| Compound | Symmetry | System | Theory | Remark | Result |
|---|---|---|---|---|---|
| orthorhombic ordered Mg0.5Zn0.5Se | No. 31 | antisite Mg on the Zn sublattice, under the most favorable growth conditions for the defect | r2SCAN+rVV10 with HSE06 band edges | - | E_form at the VBM (q = 0) -0.02 eV |
| monoclinic Cu1 La1 S2 | No. 14 | H in an interstitial position, under the most favorable growth conditions for the defect | r2SCAN with HSE06 band edges | further charges may be stable | E_form at the VBM (q = +1) 0.65 eV; E_form at the VBM (q = 0) 1.80 eV; E_form at the VBM (q = -1) 2.78 eV |
| SrBe2N2 | I4/mcm | La on Sr's site, in the growth that favours it most | r2SCAN with HSE06 band edges | - | E_form at the VBM (q = +1) -2.68 eV; E_form at the VBM (q = 0) 0.35 eV |
| delafossite CuGaO2 | No. 166 | Cu-site Pr, under the most favorable growth conditions for the defect | r2SCAN with HSE06 band edges | further charges may be stable | E_form at the VBM (q = +2) 1.65 eV |
| rhombohedral Ba2 La1 O6 Sb1 | No. 148 | La vacancy, under the most favorable growth conditions for the defect | r2SCAN with HSE06 band edges | - | E_form at the VBM (q = +1) 2.59 eV; E_form at the VBM (q = 0) 3.91 eV; E_form at the VBM (q = -3) 8.21 eV |
| alpha-SnSe | No. 62 | Sn-site Li, under the most favorable growth conditions for the defect | r2SCAN+rVV10 with HSE06 band edges | - | E_form at the VBM (q = 0) 0.85 eV; E_form at the VBM (q = -1) 0.86 eV |
| arsenopyrite-type RuSbTe | - | Te-site F, under the most favorable growth conditions for the defect | r2SCAN with HSE06 band edges | further charges may be stable | E_form at the VBM (q = +1) 2.06 eV; E_form at the VBM (q = 0) 2.58 eV; E_form at the VBM (q = -1) 3.05 eV |
| tetragonal Cs1 Na1 Te1 | No. 129 | Te-site N, under the most favorable growth conditions for the defect | r2SCAN+rVV10 with HSE06 band edges | - | E_form at the VBM (q = +2) 1.20 eV; E_form at the VBM (q = +1) 1.72 eV; E_form at the VBM (q = 0) 2.74 eV; E_form at the VBM (q = -1) 5.14 eV |
| Zn3BeSe4 | I-42m | N on Se's site, in the growth that favours it most | r2SCAN with HSE06 band edges | - | E_form at the VBM (q = +1) 3.57 eV; E_form at the VBM (q = 0) 3.58 eV; E_form at the VBM (q = -1) 3.67 eV |
| tetragonal As4 Hg1 Mg1 Sn2 | No. 82 | Sn-site Mn, 2b site (0, 0, 0.5), under growth conditions most favorable to the defect | r2SCAN+rVV10 with HSE06 band edges | further charges may be stable | E_form at the VBM (q = 0) 1.65 eV; E_form at the VBM (q = -1) 1.69 eV; E_form at the VBM (q = -2) 2.36 eV |
| tetragonal Ag1 Cd2 In1 S4 | No. 121 | In vacancy, under the most favorable growth conditions for the defect | r2SCAN+rVV10 with HSE06 band edges | further charges may be stable | E_form at the VBM (q = -3) 6.78 eV |
| Tm4O4(BO3)Cl | P21/c | S on Cl's site, in the growth that favours it most | r2SCAN with HSE06 band edges | - | E_form at the VBM (q = +3) -2.08 eV; E_form at the VBM (q = +2) -0.69 eV; E_form at the VBM (q = +1) -0.09 eV; E_form at the VBM (q = 0) 1.59 eV; E_form at the VBM (q = -1) 3.68 eV |
| orthorhombic Ca1 In2 S4 | No. 66 | S-site F, Wyckoff 8l, (x, y, z) = (0.21, 0.93, 0), allowed chemical potentials minimizing the defect's ΔHf | r2SCAN with HSE06 band edges | further charges may be stable | E_form at the VBM (q = +1) -0.39 eV; E_form at the VBM (q = 0) 1.80 eV; E_form at the VBM (q = -1) 3.87 eV |
| La2Ta3O8S2 | Pnnm | F on O's site, site 8h at 0.21 0.72 0.25, in the growth that favours it most | r2SCAN with HSE06 band edges | further charges may be stable | E_form at the VBM (q = +1) 0.17 eV; E_form at the VBM (q = 0) 1.21 eV |
| kyanite (Al2SiO5) | - | Al self-interstitial, under the most favorable growth conditions for the defect | r2SCAN with HSE06 band edges | further charges may be stable | E_form at the VBM (q = +3) -7.81 eV; E_form at the VBM (q = +2) -2.87 eV; E_form at the VBM (q = +1) 2.23 eV; E_form at the VBM (q = 0) 9.84 eV |
| orthorhombic Ba1 O4 Y2 | No. 62 | Y vacancy, Wyckoff position 4c at (0.07, 0.25, 0.39), growth conditions giving the defect its lowest formation energy | r2SCAN with HSE06 band edges | further charges may be stable | E_form at the VBM (q = +1) 3.91 eV; E_form at the VBM (q = 0) 4.96 eV; E_form at the VBM (q = -1) 6.04 eV; E_form at the VBM (q = -2) 6.89 eV; E_form at the VBM (q = -3) 8.71 eV |
| maricite-type AgMgVO4 | - | vanadium vacancy, μi fixed by the host's decomposition phases | r2SCAN with HSE06 band edges | further charges may be stable | E_form at the VBM (q = +2) 2.88 eV; E_form at the VBM (q = -1) 5.67 eV; E_form at the VBM (q = -2) 7.50 eV; E_form at the VBM (q = -3) 10.09 eV |
| cubic C3 Sc4 | No. 220 | Sc-site Hf, under the most favorable growth conditions for the defect | r2SCAN with HSE06 band edges | further charges may be stable | E_form at the VBM (q = +1) 0.36 eV; E_form at the VBM (q = 0) 1.37 eV |
| monoclinic Cd1 Cu2 S2 Se2 Sn1 | No. 5 | antisite S on the Se sublattice, under the most favorable growth conditions for the defect | r2SCAN with HSE06 band edges | - | E_form at the VBM (q = 0) 0.05 eV; E_form at the VBM (q = -1) 1.71 eV |
| thortveitite-type Sc2Ge2O7 | No. 12 | antisite Ge on the Sc sublattice, under the most favorable growth conditions for the defect | r2SCAN with HSE06 band edges | The perfect crystal gains by a distortion that a defect or a carrier set off in another calculation, so it is probably unstable at 0 K, and these numbers are for the undistorted form | E_form at the VBM (q = +1) -2.82 eV; E_form at the VBM (q = 0) 1.99 eV; E_form at the VBM (q = -1) 5.29 eV |
| monoclinic Bi3 In5 S12 | No. 12 | antisite S on the In sublattice, Wyckoff position 2a at (0, 0, 0), chemical potentials most favourable to the defect | r2SCAN with HSE06 band edges | - | E_form at the VBM (q = +1) 0.77 eV; E_form at the VBM (q = 0) 1.52 eV; E_form at the VBM (q = -1) 2.30 eV |
| trigonal As2 Mg2 Sr1 | No. 164 | Sr vacancy, under the most favorable growth conditions for the defect | r2SCAN+rVV10 with HSE06 band edges | - | E_form at the VBM (q = +2) 3.27 eV; E_form at the VBM (q = 0) 2.94 eV; E_form at the VBM (q = -1) 2.99 eV; E_form at the VBM (q = -2) 3.19 eV |
| chalcopyrite MgSnSb2 | - | Sn-site Al, under the most favorable growth conditions for the defect | r2SCAN+rVV10 with HSE06 band edges | - | E_form at the VBM (q = 0) 0.72 eV; E_form at the VBM (q = -1) 0.74 eV |
| monoclinic Cu2 In2 S1 Se3 | No. 5 | S vacancy, under the most favorable growth conditions for the defect | r2SCAN with HSE06 band edges | further charges may be stable | E_form at the VBM (q = 0) 1.22 eV |